Calculated properties

Calculations on Y₂Pd₄InSn in P3̄m1, no. 164 with DFT-r2SCAN yield an imaginary part of the interband dielectric function at 0.5 eV of 79, an imaginary part of the interband dielectric function at 0.75 eV of 25, an imaginary part of the interband dielectric function at 1 eV of 18, an imaginary part of the interband dielectric function at 1.25 eV of 16, an imaginary part of the interband dielectric function at 1.5 eV of 12 and an imaginary part of the interband dielectric function at 2 eV of 6.2.
Calculations on Sr₂P₂Se₆ in R3̄, no. 148 with r2SCAN+rVV10 yield a formation energy from the elements of -1.06 eV atom⁻¹.
Calculations on RuNi2Cu2Al5 in P4mm with PET-OMat-S (machine-learned potential) yield a frequency of the lowest Γ-point optical mode (negative values denote imaginary frequencies) of 81.79 cm-1.
With r2SCAN+SOC, we obtain for Zr₆C₃N in C2, no. 5 a density of states N(E) averaged over approximately EF ± 0.2 eV of 0.438 states/eV per atom.
Calculations on RbCuIrBr₆ in C2, no. 5 with DFT-HSE06 yield a calculated Eg of 1.40 eV.
With r2SCAN with HSE06 band edges, we obtain for a H interstitial in beta-silicon triboride (optimal growth conditions for forming the defect) (remark: further charges may be stable) a formation energy E_f of the defect with charge +1 for a Fermi level at the top of the valence band of 0.32 eV, a formation energy E_f of the defect with charge 0 for a Fermi level at the top of the valence band of 2.00 eV and a formation energy E_f of the defect with charge -1 for a Fermi level at the top of the valence band of 3.66 eV.
With r2SCAN+rVV10 with HSE06 band edges, we obtain for a substitutional P impurity at the S site in zirconium trisulfide in P2₁/m, no. 11 (Wyckoff site 2e at 0.03, 0.25, 0.83, growth conditions giving the lowest defect formation energy) a formation energy with the Fermi level at midgap of 1.51 eV.
Calculations on TbRhGe₂ in Immm, no. 71 with DFT-r2SCAN yield a lightness (L*) of 74, a CIELAB a* (+ red, − green) of -1, a b* of 0.00 and a C* value in CIELAB color space of 1.
With DFT-r2SCAN, we obtain for CaSiP₂ in I4̄2d, no. 122 a net magnetic moment μ of 0.00 μ_B/atom.
With r2SCAN+rVV10 with HSE06 band edges, we obtain for CuPd(110) deposited on yttrium fluoride (111) (β-YF3 structure) an electron barrier height of 4.53 eV.
Calculations on Ti2CSb in P63/mmc with DFT-r2SCAN yield a frequency of the lowest Γ-point optical mode (negative values denote imaginary frequencies) of 80.38 cm-1.
With DFT-r2SCAN, we obtain for TaNi₆Ga in P6̄m2, no. 187 a calculated band-gap energy (incl. SOC) of 0.00 eV.
Calculations on a H interstitial in scandium tellurate in P4₂/mnm, no. 136 (optimal growth conditions for forming the defect) with r2SCAN with HSE06 band edges yield a formation energy with the Fermi level at midgap of 0.54 eV.
With DFT-r2SCAN, we obtain for Ni15SnSb4 in P4/mmm a mean Bader atomic volume of nickel of 11.4 Å3, a mean Bader atomic volume of tin of 14.9 Å3 and a mean Bader atomic volume of antimony of 16.2 Å3.
Calculations on ZrNiIrAl in F4̄3m, no. 216 with DFT-r2SCAN yield an absolute local spin moment on Ni including SOC of 0.73 μB.
Calculations on Mo₄Rh₂Ir₃ in C2/m, no. 12 with DFT-r2SCAN yield a volume-specific absorption cross-section σ_abs/V of a small sphere in H₂O (400–700 nm) of 7.5 μm²/μm³ and a volume-specific absorption cross-section σ_abs/V of a small sphere in H₂O (700–1350 nm) of 2.7 μm²/μm³.